DFT (r2SCAN) run on NaLuPd6B2 (Fm-3m) finished: total spin moment = 0.00 μB per formula unit
DFT (r2SCAN) run on Sr2CrWO6 (I4/m) (remark: other calculations of this phase find no net moment) finished: total spin moment = 2.0 μB per formula unit
r2SCAN+rVV10 run on K3CeBi2Se6 (C2/m) finished: total spin moment = 1.00 μB per formula unit
DFT (PBEsol) run on TaRhAuMn (I-4m2) finished: total spin moment = 0.00 μB per formula unit
r2SCAN+rVV10 run on SrFeC (P4/nmm) finished: total spin moment = 0.00 μB per formula unit
r2SCAN+rVV10 run on tetragonal Na3SbS4 finished: total spin moment = 0.00 μB per formula unit
DFT (r2SCAN) run on MnPt2Zn2 (Cmmm) finished: total spin moment = 0.00 μB per formula unit
r2SCAN+U run on AgNi2O4 (R-3m) finished: total spin moment = 1.00 μB per formula unit
r2SCAN+rVV10 run on GeSiTe3 (P-31m) finished: total spin moment = 0.00 μB per formula unit
DFT (r2SCAN) run on Ti5Ir4Ga (P4/mmm) finished: total spin moment = 0.34 μB per formula unit
DFT (r2SCAN) run on LaLu5Mg4Ga2HfGe3O24 (C2) finished: total spin moment = 0.00 μB per formula unit
r2SCAN+U run on Na3AgCrO5 (P2_1/m) finished: total spin moment = 0.00 μB per formula unit
DFT (r2SCAN) run on Cr4Pt15Cu (P4/mmm) finished: total spin moment = 0.00 μB per formula unit
DFT (r2SCAN) run on Fe4Si (I4/m) finished: total spin moment = 10.03 μB per formula unit
AM05 run on CrRu2Ga (Fm-3m) (remark: other calculations of this phase find no net moment) finished: total spin moment = 1.13 μB per formula unit
r2SCAN+rVV10 run on Tl3In2O5(OH)5 (Pnma) finished: total spin moment = 0.00 μB per formula unit
hybrid DFT (HSE06) run on Nb3Co8Zn (P3m1) (remark: another spin order may be lower) finished: total spin moment = 16.10 μB per formula unit
hybrid DFT (HSE06) run on CrRu2Si (R-3m) finished: total spin moment = 0.00 μB per formula unit
DFT (PBEsol) run on Mn2IrNi (C2/m) finished: total spin moment = 0.00 μB per formula unit
DFT (r2SCAN) run on Mg3PaN4 (P2/c) finished: total spin moment = 1.0 μB per formula unit
optB86b-vdW run on AuSeO3 (P-1) finished: total spin moment = 0.00 μB per formula unit
r2SCANh run on defect chalcopyrite CdGa2Se4 finished: total spin moment = 0.00 μB per formula unit
DFT (PBE) run on Fe3PtNi8 (Pmmm) (remark: another spin order may be lower) finished: total spin moment = 13.75 μB per formula unit
DFT (r2SCAN) run on Fe2O2F (C2/c) finished: total spin moment = 0.00 μB per formula unit